Calculated properties

tetragonal MoBeB [I41md] / r2SCAN / total magnetic moment 0.00 μB/formula unit
cubic Ti3VCo2O [Fd-3m] / PBEsol (remark: the magnetic order is undecided) / magnetic moment 0.80 μB/formula unit
orthorhombic Co3FeO4 [I222] / r²SCAN+U / total spin moment 0.00 μB/formula unit
rhombohedral CaGe(BF4)Cl3 [R-3] / r²SCAN+rVV10 / net magnetic moment 0.00 μB per formula unit
LaCuSb2 [P4/nmm] / r²SCAN+rVV10 / magnetic moment 0.00 μB/formula unit
orthorhombic Tl2MnAlF7 [Imma] / PBE+U / total magnetic moment 0.00 μB per formula unit
orthorhombic Cu23O12 [P222] / r²SCAN+U+rVV10 (remark: the magnetic order is undecided) / total spin moment 0.97 μB per formula unit
monoclinic CeThN3 [P21/c] / PBEsol / magnetic moment 0.00 μB per formula unit
CrMnPd6 [P4/mmm] / LDA (remark: other calculations of this phase find no net moment) / net moment 6.36 μB per formula unit
hexagonal boron monosulfide [P63/mmc] / optB86b-vdW / net moment 0.00 μB/formula unit
trigonal CaMn2As2 [P-3m1] / PBE / net magnetic moment per formula unit 0.00 μB
hexagonal EuVSi3 [P63/mmc] / PBE+U / net moment 0.00 μB per formula unit